DFT results

HSE06 + spin-orbit coupling predicts that In0.25Al0.4375Ga0.3125N/In0.0625Al0.125Ga0.8125N (substrate: Al0.1875Ga0.8125N(0001)) has an electron barrier from the first layer into the second of 0.207 eV.
r2SCAN + spin-orbit coupling gives the sodium cerium silver sulfide NaCe2Ag3S6 [C2/m, No. 12] a valence spin splitting of 0.00 meV, a valence spin splitting coefficient α of 0.00 eV Å, a conduction spin splitting of 0.00 meV and a conduction spin splitting coefficient α of 0.00 eV Å.
r2SCAN+rVV10 predicts that I41/amd Sn(110) on P63/mmc MoTe2(0001) (remark: this method failed a lab check: work of separation) has a work of separation of 0.37 J/m².
r2SCAN meta-GGA predicts that Hf2Bi intermetallic [C2/m, No. 12] has a plasma frequency of 2.73 eV, a rms Fermi velocity of 4.14 ×10⁵ m/s, a resistivity times mean free path of 29.3 ×10⁻¹⁶ Ω m², a lowest plasma frequency of 2.26 eV, a highest plasma frequency of 3.05 eV and a resistivity times mean free path along best axis of 24.1 ×10⁻¹⁶ Ω m².
r2SCAN+rVV10 predicts that Sb-121 Moessbauer spectrometry of barium palladium antimonide BaPdSb2 [Cmcm, No. 63] has a mean isomer shift against InSb of -0.54 mm/s.
r2SCAN+rVV10 predicts that Al2 Se1 Te2 [Imm2, No. 44] (at 300 kelvin) has a frequency below which heat is carried in 100 nm grains (50%) of 53 cm-1 and a frequency below which heat is carried in 100 nm grains (90%) of 100 cm-1.
r2SCAN meta-GGA predicts that La2Zn3Ga4Sn intermetallic [P-4m2, No. 115] has an interband ε2 (3 eV) of 18 and an interband ε2 (5 eV) of 7.5.
r2SCAN meta-GGA gives the hafnium nickel ruthenium antimonide Hf2NiRuSb2 [I-42d, No. 122] an elastic constant (C11) of 254 GPa, an elastic constant (C12) of 96.0 GPa, an elastic constant (C13) of 95.7 GPa, an elastic constant (C33) of 251 GPa, an elastic constant (C44) of 75.2 GPa and an elastic constant (C66) of 74.8 GPa.
r2SCAN meta-GGA predicts that TiRh4Ga3 intermetallic [P4/mmm, No. 123] has a shear modulus of 65.9 GPa, a Young's modulus of 179 GPa, a Poisson ratio of 0.36, a density of 10.1 g/cm³, a hydrostatic bulk modulus of 214 GPa and a universal anisotropy index of 2.1.
G0W0+BSE gives the potassium copper fluoride KCuF2 [R-3m, No. 166] a binding energy of the lowest direct exciton of 3.099 eV and a refractive index at 589 nm with excitons of 1.548.
HSE06 + spin-orbit coupling gives hole transport in α-Sn [Fd-3m, No. 227] a Seebeck coefficient at 900 K (doping 1e+18 per cm³) of -117 μV/K, a Seebeck coefficient at 900 K (doping 1e+19 per cm³) of -82 μV/K and a Seebeck coefficient at 900 K (doping 1e+20 per cm³) of 121 μV/K.
r2SCAN meta-GGA predicts that Na1 O4 Rb1 Se1 [P6_3, No. 173] has a volume of 19 Å³ per atom.
r2SCAN meta-GGA gives the (010) surface of Sr3Zn3In [Cmcm] (ending in 2 Sr over Zn) a tensile surface stress averaged over directions of 0.8 N/m.
DFT (PBEsol) predicts that orthorhombic Bi2Se3 (-1.5% strain applied along the [010] axis) has an energy relative to the unstrained cell of 1.188 meV/atom and a uniaxial stress, positive in tension of -0.917 GPa.
HSE06 hybrid DFT gives the potassium mercury ruthenium bromide KHg2RuBr8 [P-1, No. 2] a calculated least direct gap of 1.86 eV.
r2SCAN meta-GGA predicts that I1 Li2 Na3 O6 [C2/m, No. 12] has a distance to the next valence band of 0.10 eV.